With DFT-r2SCAN, we obtain for CuPd2Y2 in Immm, No. 71 a small-sphere absorption in water over the 400–700 nm range of 22 μm²/μm³ and a small-sphere absorption in water over the 700–1350 nm range of 6.5 μm²/μm³.